DFT results

r2SCAN meta-GGA predicts that Ba$_{2}$AuAl$_{4}$Ge$_{3}$ in P$\bar{4}$m2, no. 115 has a mean interband ε2 from 800 to 2500 nm of 33.